Within r2SCAN meta-GGA, NbCu2BaN3 (P21/m) (spin-restricted) is found to have a formation energy of -0.6 eV/atom. ZnCaSr4 (P4/mmm) was studied in PET-OMat-S (machine-learned potential), where its volume equals 44 Å³/atom. Within r2SCAN meta-GGA, CoFe3Nb2 (P63/mmc) is found to have a formation energy of 0.0 eV/atom. TiCr3GaSe8 (R3m) (calculated at 600 K) was studied in r2SCAN meta-GGA, where its median free path (heat carriers) equals 59 nm, its median speed (heat carriers) equals 2.4 km/s and its median lifetime (heat carriers) equals 20 ps. Al3VO6 (C2) was studied in r²SCAN+U, where its magnetic moment equals 0.0 μB/atom. Within r2SCAN meta-GGA, SnSrS3 (Pnma) (calculated at 600 K) is found to have a lattice thermal conductivity (a) of 0.91 W/(m K), a lattice thermal conductivity (b) of 1.8 W/(m K) and a lattice thermal conductivity (c) of 0.99 W/(m K). Within r2SCAN meta-GGA, RhMnAs2 (Pmn21) is found to have an electrons per atom (filled shells, Mn 3d) of 5.6, a band centre from the Fermi level (filled shells, Mn 3d) of -3.33 eV, an electrons per atom (filled shells, Rh 4d) of 8.3, a band centre from the Fermi level (filled shells, Rh 4d) of -3.13 eV, an electrons per atom (filled shells, As 4s) of 1.7 and a band centre from the Fermi level (filled shells, As 4s) of -11.79 eV. Within r2SCAN meta-GGA, PdTlRbF3Br (Pm) is found to have a lattice constant a of 6.401 Å, a lattice constant b of 3.854 Å, a lattice constant c of 6.532 Å, a density of 5.654 g/cm³, a mean distance to the nearest neighbour of 2.281 Å and a β of the conventional cell of 103.7 °. Ga2Se5 (C2/m) was studied in r²SCAN+SOC, where its undoped Seebeck coefficient (900 K) equals -388 μV/K. Sc3SiS2 (Immm) was studied in r2SCAN meta-GGA, where its phonon energy below which half of the resistivity at 77 K lies equals 21 meV. Within GGA-PBEsol, Ni5Fe (Pmmm) is found to have a longitudinal speed of sound in a polycrystal of 6.291 km/s, a transverse speed of sound in a polycrystal of 3.392 km/s and an elastic Debye temperature of 514.6 K. Within r2SCAN meta-GGA, NaCa2Al2(PO4)2(OH)F4·2H2O (P21/m) (calculated at 300 K) is found to have a frequency below which heat is carried in 100 nm grains (50%) of 73 cm-1 and a frequency below which heat is carried in 100 nm grains (90%) of 219 cm-1. Within r2SCAN meta-GGA, RuMnTaSi (F-43m) is found to have a states at the Fermi level of 0.013 per eV per atom. Zn2Ru2Y4BC (P4/mmm) (superlattice with a 1 + 1 repeat) was studied in r²SCAN+SOC, where its density of states within about 0.4 eV of the Fermi level equals 0.445 states/eV per atom. CuAlP2S6 (R3) was studied in r²SCAN+rVV10, where its elastic constant (C15) equals 2.1 GPa. ScAuAs2O7 (C2) was studied in r2SCAN meta-GGA, where its electron effective mass equals 0.54 m_e. Ba2GeS3 (C2/c) was studied in DFT-LDA, where its volume equals 27 Å³/atom. A self-trapped electron in La2ZnTiO6 (P21/c) was studied in r2SCAN meta-GGA, where its trapping energy equals 0.64 eV, its level below conduction band equals 1.51 eV, its distortion energy equals 0.87 eV and its hopping barrier equals 0.28 eV. Within r2SCAN meta-GGA, Ag4SeF3 (I4/mmm) is found to have a shear modulus of 7.5 GPa, a Young's modulus of 21.8 GPa, a Poisson ratio of 0.45, a density of 7.29 g/cm³, a hydrostatic bulk modulus of 78.6 GPa and a universal anisotropy index of 16. Electrons in ordered SnSe0.5S1.5 (Cm) was studied in HSE06+SOC, where its Seebeck coefficient at 300 K (doping 1e+18 per cm³) equals -537 μV/K, its Seebeck coefficient at 300 K (doping 1e+19 per cm³) equals -341 μV/K, its Seebeck coefficient at 300 K (doping 1e+20 per cm³) equals -162 μV/K and its Seebeck coefficient at 300 K (doping 1e+21 per cm³) equals -44 μV/K. Within r2SCAN meta-GGA, InTlGeF6 (P3m1) is found to have an electron mass (in the ab plane) of 0.50 m_e and an electron mass (along c) of 0.71 m_e. Within r2SCAN meta-GGA, AgZn2MnSe4 (I-42m) is found to have an electrons per atom (filled shells, Ag 4d) of 9.8, a band centre from the Fermi level (filled shells, Ag 4d) of -3.52 eV, an electrons per atom (filled shells, Zn 3d) of 10, a band centre from the Fermi level (filled shells, Zn 3d) of -6.69 eV, an electrons per atom (filled shells, Mn 3d) of 5.3 and a band centre from the Fermi level (filled shells, Mn 3d) of -2.95 eV. Within rVV10, a sheet of PbGeI4 (C2/m) (1 layer) is found to have a cleavage energy of 0.3 J/m2. Within r2SCAN meta-GGA, amorphous Ni42W35B15P8 (remark: a learned potential made the glass; not converged) is found to have a thermopower at 300 K of 1.5 μV/K.